Task: estimate the r²SCAN result for Cu1 O6 V2 in #2.
Answer: closest V–O contact distance 1.66 angstrom and closest Cu–O contact distance 1.89 angstrom

Task: estimate the r²SCAN result for Be2 Ta2 W1 in #127.
Answer: L* value 74, CIELAB a* (+ red, − green) 4, colour coordinate b* -1 and metric chroma C*_ab 4

Task: estimate the r²SCAN result for Fe5 Hf1 P3 in #11.
Answer: N(E_F) 0.40 per eV per atom

Q: What does r²SCAN give for Cd1 F6 Pd1 in #148?
A: The electron effective mass for density of states calculations is 9.5 m_0, the 300 K effective density of conduction-band states N_C is 7.3e+20 cm⁻³, the energy separation between the two lowest conduction bands is 0.24 eV, the valence-band hole effective mass is 4.0 m_0, the m_dh* is 8.8 m_0 and the hole effective density of states (Nv) at 300 K is 6.5e+20 cm⁻³.